Simulation summary

RbAgMg2F6 [P4/mmm]; DFT (r2SCAN); field gradient Vzz (Rb): 0.052 ×10²¹ V/m²; field gradient's asymmetry (Rb): 0.00; quadrupole coupling size (Rb): 0.167 MHz; highest NQR line (Rb): 0.084 MHz; field gradient Vzz (Ag): 0.065 ×10²¹ V/m²; field gradient's asymmetry (Ag): 0.00
Y5Ru2Zn [I4/mcm]; DFT (r2SCAN); mean Bader charge (Y): 1.34 e; mean Bader charge (Ru): -2.39 e; mean Bader charge (Zn): -1.90 e
Ba4Pu3O10 [C2/m]; r2SCAN+U; energy above hull: 30 meV/atom; density: 7.88 g/cm³
HgZn4Te5 [I-4]; PET-OMAD-S (machine-learned potential); volume: 29.2 Å³ per atom